Computed values

Task: estimate the r²SCAN result for SrPdGaSn [R3m].
Answer: formation energy relative to the convex hull 52 meV atom⁻¹, cohesive energy per atom 3.67 eV atom⁻¹, DOS(E_F) 0.42 per eV per atom, bare electronic specific heat coefficient γ 3.96 mJ/(mol K²), mass density 6.39 g/cm^3 and formation energy with SOC -0.673 eV atom⁻¹

Task: estimate the PBEsol+DMFT result for LaMnTiSi2 [I-4m2].
Answer: Sommerfeld coefficient 62.30 mJ/(mol K²)